DFT results

We ran r2SCAN+U, scaled to measurement on BaCaGa4O8 (space group No. 44) and found that its Mn²⁺ emission energy (r2SCAN+U) is 1.80 eV.
When Se2TlY (space group No. 194) is calculated with r2SCAN+rVV10, the effective mass of electrons in the (001) plane is 0.49 m0 and the electron m* (∥ c) is 0.55 m0.
When CsErZnTe3 (space group Cmcm) is calculated with r2SCAN and r2SCAN+rVV10, the static relative permittivity is 11.3.
We ran r2SCAN+U on Ba3NiO9Sb2 (space group No. 194) (temp. 300 K) and found that its third- to second-order force ratio F_3/F_2 in percent at classical thermal displacements is 16, its four-phonon share of heat-carrying phonon scattering in per cent is 17 and its wave-like tunneling share of κ_L in percent is 16.
We ran DFT (r2SCAN) on La6NbO12 (space group No. 148) and found that its net magnetization is 0.05 μB per atom.
When Ba3IrMn2O9 (10-11) (space group No. 166) (terminated by half a layer of BaO over Ba, from the bulk band edges) is calculated with hybrid DFT (HSE06), the CBM depth below vacuum is 2.51 eV.
When 2H-S2W (temp. 300 K) is calculated with r2SCAN+rVV10, the third- to second-order force ratio F_3/F_2 in percent at classical thermal displacements is 12, the four-phonon share of heat-carrying phonon scattering in per cent is 5 and the wave-like tunneling share of κ_L in percent is 0.00.
We ran DFT (r2SCAN) on BaO6SbSrY (space group No. 16) and found that its convex hull distance ΔE_hull is 15 meV/atom, its E_coh is 5.69 eV per atom, its crystal density is 6.06 g cm⁻³ and its ΔH_f (incl. SOC) is -2.929 eV per atom.
We ran DFT (r2SCAN) on Bi2Mo3O12 (space group P21/c) (at 300 K) and found that its median mean free path of heat carriers is 6.3 nm, its median v_g (heat carriers) is 1.8 km s⁻¹ and its median relaxation time of heat-carrying phonons is 2.8 ps.
We ran r2SCAN+rVV10 on a neutral nickel vacancy in NbNiTe5 (space group No. 63) (under nickel-rich conditions) and found that its formation enthalpy is 1.46 eV.
We ran r2SCAN+rVV10 on Rb2ZrS4 (space group Pbca) and found that its convex hull distance ΔE_hull is 0.0 meV/atom, its E_coh is 4.38 eV per atom and its crystal density is 3.35 g cm⁻³.
We ran DFT (r2SCAN) on K3BiO3 (space group I-43m) and found that its modulus of the bismuth nuclear quadrupole coupling e²Qq/h is 436 MHz, its frequency of the uppermost Bi NQR line is 72.7 MHz, its V_zz(O) is 8.78 ×10²¹ V/m², its EFG asymmetry parameter η at the O site is 0.01, its modulus of the oxygen nuclear quadrupole coupling e²Qq/h is 5.43 MHz and its frequency of the uppermost O NQR line is 1.63 MHz.